Q: What does r2SCAN+rVV10 give for Zr₂IBr₃ (P2₁/m)?
A: The unit cell volume is 329.9 Å³ and the number of formula units Z is 2.

Task: estimate the DFT (r2SCAN) result for PrSeS (P2₁/c).
Answer: unit cell volume (12 atoms) 292.1 Å³

Task: estimate the DFT (PBEsol) result for Hf₂Co₃Ni₄ (C2/m).
Answer: unit cell volume 219.5 Å³ and number of formula units Z 2

Task: estimate the DFT (PBE) result for NaCdVO4 (Cmcm).
Answer: unit cell volume 389.2 Å³ and number of formula units Z 4

Q: What does DFT (r2SCAN) give for InGa7(BF4)8 (I-42m)?
A: The unit cell volume is 1501 Å³ and the number of atoms in the cell is 96.

Q: What does DFT (PBEsol) give for NbMo₂Mn₆Si₃ (C2/m)?
A: The unit cell volume is 285.8 Å³, the number of formula units Z is 2 and the volume per atom is 11.91 Å³.

Task: estimate the r2SCAN+U result for Ba₂LaCu₃O₆ (P4/mmm).
Answer: unit cell volume 183.4 Å³ and number of atoms in the cell 12

Q: What does rev-vdW-DF2 give for As (Pm3̄m)?
A: The unit cell volume is 20.21 Å³ and the number of atoms in the cell is 1.

Q: What does DFT (r2SCAN) give for Rb₂RaCu (P3̄m1)?
A: The unit cell volume is 494.6 Å³ and the number of atoms in the cell is 8.

Q: What does HISS give for Al₃N₂P (P3m1)?
A: The unit cell volume (Z = 2) is 156.7 Å³ and the volume per atom is 13.06 Å³.

Task: estimate the DFT (r2SCAN) result for Co₃Sn₂Sb (P4/mmm).
Answer: unit cell volume (6 atoms) 95.71 Å³

Task: estimate the r2SCAN+rVV10 result for Ba2InSbO (P21/m).
Answer: unit cell volume 319.2 Å³ and number of formula units Z 2

Q: What does hybrid DFT (HSE06) give for NbIn₂ (P4/mmm)?
A: The unit cell volume (3 atoms) is 64.36 Å³ and the volume per atom is 21.45 Å³.

Task: estimate the DFT (LDA) result for RbGaGeBrCl₅ (P1).
Answer: unit cell volume (Z = 1) 247.9 Å³

Q: What does SevenNet-0 (machine-learned potential) give for KLiPdF₆ (P312)?
A: The unit cell volume is 141.7 Å³ and the number of atoms in the cell is 9.

Task: estimate the optB86b-vdW result for TaNbCN (P3m1).
Answer: unit cell volume 54.03 Å³, number of formula units Z 1 and volume per atom 13.51 Å³

Task: estimate the DFT (r2SCAN) result for LaBe₂C₂ (P4/mbm).
Answer: unit cell volume 131.2 Å³ and number of formula units Z 2

Task: estimate the rev-vdW-DF2 result for PbAl2Te4 (I422).
Answer: unit cell volume (14 atoms) 466.5 Å³

Q: What does DFT (r2SCAN) give for KSr₂Nb₃Ru₈Sn₅ (P4/mmm)?
A: The unit cell volume is 420.3 Å³ and the number of formula units Z is 1.

Q: What does DFT (PBEsol) give for KIrS₂ (R3̄m)?
A: The unit cell volume (hexagonal axes) is 233.3 Å³, the number of atoms in the cell is 12 and the volume per atom is 19.44 Å³.

Task: estimate the DFT (r2SCAN) result for MoRu₄Al₃ (Fmmm).
Answer: unit cell volume (Z = 4) 437.2 Å³

Q: What does PET-OMAD-S (machine-learned potential) give for Hf (Cmcm)?
A: The unit cell volume (4 atoms) is 86.86 Å³.

Task: estimate the DFT (PBEsol) result for Sr2HgSn (I4/mmm).
Answer: unit cell volume 250.7 Å³ and number of atoms in the cell 8

Task: estimate the r2SCAN+rVV10 result for La₅CeTh₉ (P3m1).
Answer: unit cell volume (15 atoms) 482.6 Å³

Task: estimate the DFT (LDA) result for Ga₂Al₄N₃As₃ (Pmm2).
Answer: unit cell volume 183.8 Å³ and number of atoms in the cell 12

Task: estimate the DFT (PBEsol) result for Cd₅S₃Se₂ (R3m).
Answer: unit cell volume (hexagonal axes) 783.9 Å³ and number of formula units Z 3

Task: estimate the DFT (r2SCAN) result for low-temperature monoclinic BaBiO₃ (P2₁/c).
Answer: unit cell volume (20 atoms) 331.4 Å³ and volume per atom 16.57 Å³

Task: estimate the optB88-vdW result for Zr2AlSb3 (P-4m2).
Answer: unit cell volume 138.1 Å³ and number of atoms in the cell 6

Task: estimate the DFT (PBEsol) result for Y2Sb (I4/mmm).
Answer: unit cell volume (Z = 4) 322.0 Å³

Task: estimate the DFT (PBEsol) result for Ir₃NiSi₂ (Ibam).
Answer: unit cell volume 339.5 Å³ and number of atoms in the cell 24

Task: estimate the hybrid DFT (HSE06) result for Cu6S2Se (I4/mmm).
Answer: unit cell volume (Z = 2) 273.0 Å³ and volume per atom 15.17 Å³

Task: estimate the PBE+U result for Eu₂Zn₅Al (Cmcm).
Answer: unit cell volume 697.3 Å³ and number of formula units Z 4